Computed values

triclinic Rh₂BaF₁₂ (P-1) was studied in DFT-HSE06, where its calculated electronic band gap of a single layer equals 2.10 eV.

orthorhombic ZrGeSe₃S (Cmc2₁) was studied in DFT-HSE06, where its calculated electronic band gap of a single layer equals 1.72 eV.

monoclinic InLiBr₄ (C2/m) was studied in DFT-HSE06, where its calculated electronic band gap of a single layer equals 3.77 eV.

monoclinic C₃HF₆KO₄S₂ (C2/c) was studied in r2SCAN+rVV10, where its calculated electronic band gap of a single layer equals 5.72 eV and its calculated monolayer direct band gap equals 5.81 eV.

monoclinic C₁₂H₈CoN₂O₆ (C2/c) was studied in DFT-HSE06, where its calculated electronic band gap of a single layer equals 2.02 eV.

Within r2SCAN+rVV10, tetragonal MnYB (P4/nmm) is found to have a calculated electronic band gap of a single layer of 0.00 eV.

Within DFT-HSE06, triclinic C₁₄H₁₅O₂₂S₄Sc₃ (P-1) is found to have a calculated electronic band gap of a single layer of 4.72 eV.

Within DFT-HSE06, rhombohedral Mn₃CaBr₈ (R-3m) is found to have a calculated electronic band gap of a single layer of 4.42 eV.